DFT results

HISS gives Hf6ZrTiRh4 (No. 107) a unit-cell volume of 437.7 Å³ and a number of formula units Z of 2.
r²SCAN predicts that ScZrSe3 (No. 12) has a volume of the unit cell (Z = 4) of 475.0 Å³.
r²SCAN predicts that titanium digermanide (No. 139) has a unit cell volume (6 atoms) of 96.30 Å³ and a volume per atom of 16.05 Å³.
r2SCAN+rVV10 predicts that Rb2Hg2UBr6 (No. 12) has a unit-cell volume of 838.4 Å³ and a number of atoms in the cell of 22.
MACE-MPA-0 (machine-learned potential) gives La3Y3InGa2Ge3 (No. 5) a volume of the unit cell (Z = 2) of 629.1 Å³ and a volume per atom of 26.21 Å³.
PBEsol predicts that ZrWNbC3 (P3m1) has a volume of the unit cell (Z = 1) of 67.31 Å³.
mBEEF predicts that Sr2MgSb2 (No. 36) has a cell volume V (20 atoms) of 690.9 Å³.
r²SCAN gives PtPd2 (No. 139) a volume of the unit cell of 90.07 Å³, a number of formula units Z of 2 and a volume per atom of 15.01 Å³.
PBEsol gives Be2ScWS3O3 (P1) a unit cell volume (Z = 1) of 129.6 Å³.
LDA gives Sr2CaTi3O9 (No. 65) a cell volume (Z = 2) of 340.9 Å³ and a volume per atom of 11.36 Å³.
rigid-ion Morse (force field) predicts that SnSi3O8 (No. 65) has a unit-cell volume of 220.6 Å³, a number of formula units Z of 2 and a volume per atom of 9.190 Å³.
PET-OMat-S (machine-learned potential) predicts that TaNb2N3 (I4/mmm) has a unit-cell volume (Z = 2) of 132.7 Å³.
PET-OMat-S (machine-learned potential) gives HfAu (No. 129) a unit cell volume (4 atoms) of 78.25 Å³.
EAM (force field) predicts that WAl3 (No. 139) has a unit-cell volume (Z = 2) of 134.5 Å³ and a volume per atom of 16.81 Å³.
WC predicts that AuCu3-type YTl3 (Pm-3m) has a unit cell volume (Z = 1) of 101.8 Å³.
r2SCAN+rVV10 gives Bi2Th3O8I2 (No. 166) a unit cell volume (hexagonal axes) of 842.9 Å³ and a number of atoms in the cell of 45.